First-principles data

InSn3 (P21/m) / DFT-r2SCAN / E_hull: 156 meV atom⁻¹ / atomisation energy per atom: 2.89 eV per atom / DOS at EF: 0.46 per eV per atom / bare Sommerfeld coefficient: 4.36 mJ/(mol K²) / theoretical density: 6.86 g/cm³ / formation energy E_f calculated with spin–orbit coupling (SOC): 0.159 eV per atom